Calculated properties

Zr6MnZn5 in Immm was studied in DFT (r2SCAN), where its bulk modulus B equals 120 GPa.